ordered Cd$_{0.625}$Hg$_{0.375}$Te in Cm, No. 8 by Stillinger-Weber (force field) => unit cell volume (32 atoms) 1084 Å³
spinel CdLu$_2$S$_4$ by DFT-PBE => volume of the unit cell (Z = 8) 1375 Å³
VAsO$_4$F in P2$_1$2$_1$2$_1$, No. 19 by r2SCAN+U+rVV10 => volume of the unit cell (28 atoms) 402.1 Å³
Ti2Au in I4/mcm by PET-OMat-S (machine-learned potential) => cell volume V (Z = 4) 214.4 Å³
Mo$_5$AlTi in Fmm2, No. 42 by DFT-HSE06 => cell volume V (28 atoms) 431.0 Å³
L11 CuPt by DFT-r2SCAN => cell volume (hexagonal axes) 81.66 Å³, number of formula units Z 3
CoGe in P6/mmm, No. 191 by DFT-r2SCAN => cell volume 80.76 Å³, number of formula units Z 3
beta-Y2Si2O7 in C2/m by DFT (LDA) => cell volume (22 atoms) 277.4 Å³
lizardite-type Co$_3$Si$_2$O$_9$H$_4$ in P31m, No. 157 by r2SCAN+U+rVV10 => cell volume (Z = 1) 178.6 Å³
Sn$_8$Cu$_2$AgIn in I4/mmm, No. 139 by HSE12s => unit cell volume 608.3 Å³, number of atoms in the cell 24, volume per atom 25.35 Å³
In4As2PSb in I-4 by sX-LDA => unit cell volume (16 atoms) 453.7 Å³
AlN by optB88-vdW => cell volume 43.00 Å³, number of formula units Z 2
Zn$_4$LaBa in P6/mmm, No. 191 by DFT-r2SCAN => unit-cell volume (6 atoms) 152.4 Å³
Li$_2$SeO in P6$_3$mc, No. 186 by MACE-MPA-0 (machine-learned potential) => unit cell volume 114.0 Å³, number of formula units Z 2
DyNdH$_2$I$_4$ in P$\bar{6}$m2, No. 187 by r2SCAN+rVV10 => unit cell volume 219.0 Å³, number of formula units Z 1
MnCdSe$_2$ in Cm, No. 8 by DFT-PBEsol => volume of the unit cell (Z = 2) 206.7 Å³, volume per atom 25.84 Å³
Mg$_2$SeTe in R3m, No. 160 by PET-OMAD-S (machine-learned potential) => volume of the unit cell (hexagonal axes) 355.2 Å³, number of formula units Z 3
NiAuAl4 in I41/amd by DFT-r2SCAN => unit cell volume (24 atoms) 397.0 Å³, volume per atom 16.54 Å³
CsNiC$_2$N$_2$ in C2/m, No. 12 by DFT-r2SCAN => unit cell volume 250.2 Å³, number of formula units Z 2, volume per atom 20.85 Å³
BiAuRb$_2$Cs$_3$Sb in R3m, No. 160 by DFT-HSE06 => unit-cell volume (hexagonal axes) 1082 Å³, number of formula units Z 3
W$_2$Ba$_3$O$_9$ in R$\bar{3}$c, No. 167 by DFT-r2SCAN => unit cell volume (hexagonal axes, 84 atoms) 1251 Å³, volume per atom 14.89 Å³
B20 NiSi in P2$_1$3, No. 198 by CHGNet 0.3.0 (machine-learned potential) => cell volume V (Z = 4) 91.87 Å³
MgGaScO$_4$ in R3m, No. 160 by PET-MAD-S 1.6 (machine-learned potential) => volume of the conventional unit cell (hexagonal axes) 236.0 Å³, number of atoms in the cell 21
AuRb$_3$Ge$_4$ in Pmmn, No. 59 by DFT-r2SCAN => cell volume (16 atoms) 531.5 Å³, volume per atom 33.22 Å³